Task: estimate the r²SCAN result for Sn2Ir4Ru4Pr3CsSi6 (P-4m2, No. 115).
Answer: average volume per atom 20.3 A^3/atom

Task: estimate the HISS result for In4Al2AsSb5 (P3m1).
Answer: average volume per atom 31.4 A^3/atom